Computed values

According to r2SCAN+SOC, tetragonal Al2GeO (space group #122) (remark: The undoped crystal's own electrons and holes change the coefficient by 10 μV/K or more up to 10²⁰ per cm³ at 300 K, up to 10²¹ at 600 K and up to 10²¹ at 900 K, and the second set's often at heavier doping and lower temperature too. Those values hang on the overlap, and on giving electrons and holes the same relaxation time. r2SCAN can close a real gap. HSE06 gives these bands no gap) has a S_undoped(300 K) with DOS scattering of -6 μV K⁻¹, a S_undoped(600 K) with DOS scattering of -17 μV K⁻¹ and a S_undoped(900 K) with DOS scattering of -19 μV K⁻¹. According to HSE06+SOC, tetragonal BaAlGeF (space group #129) has a S_undoped(300 K) with DOS scattering of -22 μV K⁻¹, a S_undoped(600 K) with DOS scattering of -41 μV K⁻¹ and a S_undoped(900 K) with DOS scattering of -46 μV K⁻¹. At the HSE06+SOC level, wurtzite GeSi (space group P63mc) shows a S_undoped(600 K) with DOS scattering of 617 μV K⁻¹ and a S_undoped(900 K) with DOS scattering of 393 μV K⁻¹. At the HSE06+SOC level, monoclinic Sr2Sb2O2Te3 (space group #12) shows a S_undoped(600 K) with DOS scattering of 370 μV K⁻¹ and a S_undoped(900 K) with DOS scattering of 246 μV K⁻¹.